Simulation summary

When W2CoNi4Cu in P4/mmm is calculated with PBEsol+DMFT, the Sommerfeld coefficient is 45.280 mJ/(mol K²).

We ran PBEsol+DMFT on AsCaPd$_{2}$Si in I4mm and found that its Sommerfeld coefficient is 4.715 mJ/(mol K²).

When AgCo$_{2}$Zr$_{2}$ in Immm ((001)-plane biaxial strain: +1.5%) is calculated with PBEsol+DMFT, the Sommerfeld coefficient is 14.860 mJ/(mol K²).

When InNiO$_{3}$ in R3c is calculated with PBEsol+DMFT, the Sommerfeld coefficient is 13.810 mJ/(mol K²).